First-principles data

α-technetium trichloride was studied in r2SCAN+rVV10, where its hull distance equals 0.0 meV per atom, its cohesive energy Ec equals 3.63 eV atom⁻¹ and its crystal density equals 3.39 g cm⁻³.
Within r2SCAN+rVV10, RbMgZnBr5 (C2/c) is found to have a hull distance of 32 meV per atom, a cohesive energy Ec of 2.98 eV atom⁻¹ and a crystal density of 3.90 g cm⁻³.
monoclinic Tl2Cd2UO6 (C2/m, monoclinic) was studied in r²SCAN, where its hull distance equals 87 meV per atom, its cohesive energy Ec equals 4.43 eV atom⁻¹, its crystal density equals 8.37 g cm⁻³ and its ΔEf with SOC equals -1.807 eV atom⁻¹.
C12H18Br2N2O2 (P-1) was studied in r2SCAN+rVV10, where its hull distance equals 173 meV per atom, its cohesive energy Ec equals 4.50 eV atom⁻¹ and its crystal density equals 1.74 g cm⁻³.
Within r2SCAN+U, triclinic Ba2Cu2CrF12 (P-1, triclinic) is found to have a hull distance of 5 meV per atom and a crystal density of 4.99 g cm⁻³.
Within r2SCAN+U, CoCrWO6 (P42nm) is found to have a hull distance of 50 meV per atom and a crystal density of 7.18 g cm⁻³.
huntite-type yttrium iron borate (R32, rhombohedral) was studied in r2SCAN+U, where its hull distance equals 17 meV per atom and its crystal density equals 4.09 g cm⁻³.
Within r2SCAN+rVV10, monoclinic Cs3RbK2I6 (C2/m, monoclinic) is found to have a hull distance of 27 meV per atom, a cohesive energy Ec of 2.87 eV atom⁻¹, a crystal density of 3.64 g cm⁻³ and a ΔEf with SOC of -1.710 eV atom⁻¹.
Within r2SCAN+rVV10, monoclinic Tl2Cd3Br8 (C2/m, monoclinic) is found to have a hull distance of 49 meV per atom, a cohesive energy Ec of 2.57 eV atom⁻¹, a crystal density of 5.32 g cm⁻³ and a ΔEf with SOC of -0.957 eV atom⁻¹.
monoclinic KMnInCl4 (P21/m, monoclinic) was studied in r2SCAN+U+rVV10, where its hull distance equals 80 meV per atom and its crystal density equals 2.89 g cm⁻³.
Within r²SCAN, LiAc2TaS6 (R-3) is found to have a hull distance of 10 meV per atom, a cohesive energy Ec of 5.32 eV atom⁻¹, a crystal density of 6.16 g cm⁻³ and a ΔEf with SOC of -1.884 eV atom⁻¹.
Within r2SCAN+U, trigonal TlPuVCl6 (P-31c, trigonal) is found to have a hull distance of 38 meV per atom and a crystal density of 4.21 g cm⁻³.